| crystal | space group | method | result |
|---|---|---|---|
| cubic strontium zirconium trioxide | No. 221 | DFT-PBEsol | volume of the unit cell (Z = 1) 70.15 Å³; volume per atom 14.03 Å³ |
| trigonal Cr3W3C2N4 | No. 156 | DFT-r2SCAN | volume of the unit cell 115.7 Å³; number of formula units Z 1; volume per atom 9.642 Å³ |
| olivine-type cadmium orthogermanate | - | revPBE+D3 | volume of the unit cell (Z = 4) 393.1 Å³; volume per atom 14.04 Å³ |
| orthorhombic Ge2BiSb3Se8 | No. 21 | DFT-PBE | volume of the unit cell 757.2 Å³; number of formula units Z 2; volume per atom 27.04 Å³ |
| trigonal C2H5N5 | No. 144 | r2SCAN+rVV10 | volume of the unit cell 304.6 Å³; number of formula units Z 3 |
| cubic Sn3CaSe4 | No. 221 | DFT-PBEsol | volume of the unit cell (Z = 1) 209.4 Å³ |
| Ba2TiSnO6 | Fm-3m | PET-OMAD-S+D3(BJ) (machine-learned potential) | volume of the unit cell (40 atoms) 520.8 Å³ |
| LiLuMg12Se13S | P3m1 | r2SCAN+rVV10 | volume of the unit cell (Z = 1) 576.8 Å³ |